We ran r2SCAN + SOC on CrAu$_{8}$Zn$_{2}$ in C2/m and found that its upper bound on (BH)_max is 13 kJ/m³ and its spin part of the magnetisation is 0.26 T.
We ran r2SCAN + SOC on Hf$_{3}$Co$_{8}$Au in P3m1 and found that its upper bound on (BH)_max is 113 kJ/m³ and its spin part of the magnetisation is 0.75 T.